DFT results

CeCoSi2 [Cmcm] by r2SCAN -> cell volume V (Z = 4) 265.2 Å³
In2Ga5PSb6 [R3m] by r2SCAN -> conventional cell volume (hexagonal axes, 42 atoms) 1234 Å³
C15 NbCr2 [Fd-3m] by PET-OMATPES (a learned potential that was trained on r2SCAN), at its own relaxed structure and not DFT's -> volume of the conventional unit cell 332.6 Å³, number of atoms in the cell 24
ScCoSi3 [Cmmm] by r2SCAN -> unit cell volume (20 atoms) 301.0 Å³, volume per atom 15.05 Å³
WNi3In2 [P4/mmm] by r2SCAN -> unit cell volume 86.14 Å³, number of formula units Z 1
GdH2Cl [R-3m] by r2SCAN+rVV10 -> cell volume (hexagonal axes, 24 atoms) 355.9 Å³
MgAg2SnS4 [I-4] by PBE -> cell volume V (Z = 2) 390.5 Å³, volume per atom 24.41 Å³
TaMoSi3C5 [R3m] by PET-OMat-S (machine-learned potential) -> unit cell volume (hexagonal axes) 351.4 Å³, number of atoms in the cell 30
Sc2Au5Al [P4/mmm] by r2SCAN -> cell volume V (8 atoms) 143.8 Å³
HoYRu2B4 [Pmn21] by r2SCAN -> unit cell volume 197.6 Å³, number of atoms in the cell 16, volume per atom 12.35 Å³
YPt4Ag [F-43m] by r2SCAN -> unit cell volume 425.8 Å³, number of atoms in the cell 24
GaAlAs2 [Cm] by PET-MAD-S 1.6+D3(BJ) (machine-learned potential) -> volume of the conventional unit cell 360.8 Å³, number of atoms in the cell 16